Calculated properties

* cubic MgLaRh$_4$ in F$\bar{4}$3m, neutral Mg vacancy defect, 24-atom supercell, elemental reference states: MACE-MPA-0 (machine-learned potential) formation energy 1.79 eV
* orthorhombic Ba$_2$Pd$_3$Ga$_4$Sn in C222, neutral Pd vacancy defect (5-fold site), 30-atom supercell, elemental reference states: r2SCAN formation energy 1.67 eV
* orthorhombic Ir$_5$In$_3$ in Cmmm, neutral In vacancy defect (next to 4 In and 8 Ir), 32-atom cell, In-rich growth conditions: PBEsol formation energy 2.19 eV
* monoclinic Ga$_3$AlN$_3$As in Cm, neutral N antisite on the As site, 32-atom supercell, elemental reference states: SevenNet-l3i5 (machine-learned potential) formation energy -1.91 eV
* monoclinic AgRhS$_2$ in P2$_1$/m, neutral S vacancy defect, S-rich: r2SCAN formation energy 2.23 eV
* tetragonal Sr$_2$GaSbO$_6$ in I4/m, neutral O vacancy defect, Wyck. 8h, x/a = 0.22, y/b = 0.28, z/c = 0, O-rich chemical potentials: r2SCAN formation energy 3.95 eV
* cubic SrPd$_4$Ag in F$\bar{4}$3m, neutral Sr vacancy defect, 24-atom supercell, elemental reference states: OFR2 (remark: doubtful) formation energy 3.98 eV
* Cd5Hg3S4Se4 in R3m, neutral Se interstitial, 48-atom cell, from the pure elements: HSE06 (remark: doubtful: it includes the strain energy of another functional's geometry) formation energy 1.60 eV
* MgRhPdGa in F-43m, neutral Mg vacancy, 32-atom cell, from the pure elements: r2SCAN+D3(BJ) formation energy 1.72 eV
* orthorhombic MgScZr$_2$N$_4$ in Imma, neutral N vacancy defect, under N-rich conditions, 8i site with fractional coordinates 0.25, 0.25, 0.5: r2SCAN formation energy 4.25 eV
* tetragonal ordered CaIrGe$_{0.5}$Si$_{0.5}$ in P4mm, neutral Ca vacancy defect (14-fold site), 24-atom supercell, elemental reference states: r2SCAN formation energy 2.05 eV
* trigonal Pd$_2$In$_3$ in P$\bar{3}$m1, neutral Pd vacancy defect, Pd-rich: r2SCAN formation energy 1.48 eV